a-Ge–Sb–Se (20 at.% Ge, 27 at.% Sb and 53 at.% Se)
functional: r2SCAN+rVV10
remark: a learned potential made the glass; this method failed its lab check; its conductivities tend to be low
Allen-Feldman thermal conductivity (100 K): 0.141 W/(m K)
Allen-Feldman thermal conductivity (150 K): 0.149 W/(m K)
Allen-Feldman thermal conductivity (200 K): 0.153 W/(m K)
Allen-Feldman thermal conductivity (250 K): 0.154 W/(m K)
Allen-Feldman thermal conductivity (400 K): 0.156 W/(m K)
Allen-Feldman thermal conductivity (500 K): 0.157 W/(m K)

O3-NaRhO2, H_i defect
functional: r2SCAN with HSE06 band edges
zero phonon line (hole capture at charge 0): 1.78 eV
relaxation energy (hole capture at charge 0): 0.99 eV
emission peak if radiative (hole capture at charge 0): 0.78 eV
emission width at 300 K (hole capture at charge 0): 0.68 eV

Ca2Rh2CuSi3 (Amm2, #38)
functional: r2SCAN
reflectance (450 nm): 50 %
reflectance (550 nm): 51 %
reflectance (633 nm): 55 %
reflectance (650 nm): 56 %

PtOF2 (Pca21, #29), p-type conduction
functional: HSE06 + spin-orbit coupling
remark: The holes are so heavy that they may hop rather than move in bands, which the calculation assumes
Seebeck coefficient at 600 K (doping 1e+18 per cm³): 780 μV/K
Seebeck coefficient at 600 K (doping 1e+19 per cm³): 582 μV/K
Seebeck coefficient at 600 K (doping 1e+20 per cm³): 384 μV/K
Seebeck coefficient at 600 K (doping 1e+21 per cm³): 187 μV/K

Ba2GeSi3O10 (P21)
functional: r2SCAN
largest shear thickness coupling k2: 0.0 %
largest clamped film e31f: 0.04 C/m²
largest harvesting figure: 0.03 GPa

Ti2Pd2Cu2GaAl (P-4m2, #115)
functional: r2SCAN
states at the Fermi level: 0.44 per eV per atom

Zn2SnSiAs4 (I-4, #82), p-type conduction
functional: HSE06 + spin-orbit coupling
highest power factor over relaxation time (with a coefficient of at least 100 microvolt per K, 300 K): 7.2 ×10¹⁰ W/(m K² s)
highest power factor over relaxation time (with a coefficient of at least 100 microvolt per K, 600 K): 30 ×10¹⁰ W/(m K² s)

C7H6N2O8 (C2)
functional: r2SCAN+rVV10
shear modulus: 7.6 GPa
Young's modulus: 20.2 GPa
Poisson ratio: 0.32
density: 1.88 g/cm³
hydrostatic bulk modulus: 17.9 GPa
universal anisotropy index: 3.2

BaVO3 (R-3m, #166)
functional: r2SCAN
density: 5.94 g/cm³
energy above competing phases: 59 meV/atom
cohesive energy: 6.02 eV/atom
states at Fermi level: 0.16 per eV per atom

CaGa2O4 (P21/c), Ca vacancy, site 4e at -0.0 0.21 0.13
functional: r2SCAN with HSE06 band edges
transition level above valence band (-1/-2): 2.05 eV
transition level below conduction band (-1/-2): 2.83 eV

SrNbO3 (Imma, #74)
functional: r2SCAN
mean Bader charge (Sr): 1.63 e
mean Bader charge (Nb): 2.48 e
mean Bader charge (O): -1.37 e

amorphous B56Ca38Al6 oxide
functional: r2SCAN+rVV10
remark: a learned potential made the glass; this method failed its lab check; its conductivities tend to be low
Allen-Feldman thermal conductivity (100 K): 0.441 W/(m K)
Allen-Feldman thermal conductivity (150 K): 0.579 W/(m K)
Allen-Feldman thermal conductivity (200 K): 0.660 W/(m K)
Allen-Feldman thermal conductivity (250 K): 0.713 W/(m K)
Allen-Feldman thermal conductivity (400 K): 0.802 W/(m K)
Allen-Feldman thermal conductivity (500 K): 0.837 W/(m K)

HfMnIr2 (Fm-3m, #225)
functional: r2SCAN
log moment slope with log volume: 0.25
hydrostatic bulk modulus: 217 GPa

ordered MoAs0.5P0.5 (Imm2, #44)
functional: r2SCAN
shear modulus: 105 GPa
Young's modulus: 271 GPa
Poisson ratio: 0.29
density: 8.07 g/cm³
hydrostatic bulk modulus: 210 GPa
universal anisotropy index: 0.50

Ti6Ge2As (P-62m, #189)
functional: r2SCAN
width of hyperbolic range: 0.00 eV
mean interband ε2 from 800 to 2500 nm: 41

SrSnS2 (Pmc21, #26)
functional: PET-OMAD-S (machine-learned potential)
bulk modulus: 44 GPa

ferrous pyrophosphate (C2/m, #12)
functional: r2SCAN+U
electrons per atom (filled shells, Fe 3d): 6.2
band centre from the valence band top (filled shells, Fe 3d): -3.31 eV
electrons per atom (filled shells, P 3p): 0.9
band centre from the valence band top (filled shells, P 3p): -6.69 eV
electrons per atom (filled shells, O 2p): 5.0
band centre from the valence band top (filled shells, O 2p): -4.59 eV

CdScPuO6 (P-31c, #163)
functional: r2SCAN
formation energy: -2.50 eV/atom

Ba2PaBr8 (C2/m, #12)
functional: r2SCAN+rVV10
magnetisation: 0.027 T

chalcopyrite copper gallium sulfide (I-42d, #122)
functional: PBE+D3
bulk modulus: 84 GPa
experiment: bulk modulus 96 GPa (gallite, isothermal, static compression)

Ag2In4BiSbS4 (C222)
functional: PET-MAD-S 1.6+D3(BJ) (machine-learned potential)
formation energy: -0.37 eV/atom

tetragonal WSi2(001)/tetragonal Ba4Sb2O(001) interface
functional: r2SCAN+rVV10
shortest distance across: 2.88 Å
interface dipole: 1.74 eV

RbKPuCl6 (Cc, #9)
functional: r2SCAN+U
electrons per atom (filled shells, Rb 4p): 6.0
band centre from the valence band top (filled shells, Rb 4p): -8.69 eV
electrons per atom (filled shells, K 3p): 6.0
band centre from the valence band top (filled shells, K 3p): -11.78 eV
electrons per atom (filled shells, Pu 6d): 2.3
electrons per atom (filled shells, Pu 5f): 4.8

CaAu (Cmcm, #63)
functional: r2SCAN+SOC
calculated band gap: 0.00 eV

alpha-indium iodate
functional: r2SCAN
mean on site force constant (In): 269 N/m
mean on site force constant (I): 606 N/m
mean on site force constant (O): 223 N/m

FeNi3B2 (Fmm2, #42)
functional: PET-OMat-S (machine-learned potential)
remark: not the ground state
lowest optical phonon at the zone centre (negative if imaginary): 99.21 cm⁻¹

DyMoB4(100) (Pbam, #55), outermost layer B (out of DyMoB), subsurface B, DyMoB (out of DyMoB2) and B, from the bulk band edges
functional: HSE06
remark: 4f levels left out
surface electron affinity: 4.15 eV

Ba2Zn3Al4Ge (P-4m2)
functional: r2SCAN
electrons per atom (filled shells, Ba 5p): 5.9
band centre from the Fermi level (filled shells, Ba 5p): -13.33 eV
electrons per atom (filled shells, Zn 3d): 10
band centre from the Fermi level (filled shells, Zn 3d): -7.36 eV
electrons per atom (filled shells, Al 3p): 2.8
band centre from the Fermi level (filled shells, Al 3p): -2.53 eV

TaN (P-62m), dilute Sn solute
functional: r2SCAN
remark: it replaces Ta
heat of solution at saturation: 2.81 eV
change of volume: 3.8 Å³ per solute atom

ThNiAs (I41md, #109)
functional: r2SCAN
colour CIELAB (L*): 74
colour CIELAB (a*): -4
colour CIELAB (b*): 6
colour CIELAB (C*): 7

La3Ag4Zn4 (Immm, #71)
functional: r2SCAN
states at the Fermi level: 0.79 per eV per atom

FeVO4 (Cc)
functional: HSE06
mean altermagnetic splitting in HSE06: 0.113 eV